Computed values

Crystal  Symmetry  Case  Theory  Result
Pb3O4 (lead tetroxide)  Pbam  (100) surface, t_film = 10.2 Å  DFT-r2SCAN  surface formation energy 0.3 J m⁻²
columbite magnesium metaniobate  -  interstitial H atom  DD-RSH-CAM  FWHM at 300 K of the luminescence from hole capture by a centre of charge 0 0.76 eV
AsHS2  Pna21  -  DFT-r2SCAN  mass per unit volume 2.74 g/cm3; E_hull (compound itself excluded from the hull) 2 meV per atom; cohesive energy 2.95 eV atom⁻¹
Sc2Ag2Cu2InSn  P-4m2  -  DFT-HSE06  heat of formation -0.4 eV atom⁻¹
RbMnP  P4/nmm  (101) surface, 14.5 Å film  DFT-r2SCAN  electron work function 2.8 eV
CmVO4  I41/amd  -  DFT-r2SCAN  net magnetisation 0.00 μB per formula unit
LaTi2Al20  Fd-3m  -  DFT-r2SCAN  per-atom electron population of the occupied Al(3p) states 2.1; centre of gravity of the occupied Al 3p states with respect to the Fermi energy -4.04 eV
HfAu4Zn5  P4/mmm  -  DFT-r2SCAN  density of states at the Fermi energy 0.35 per eV per atom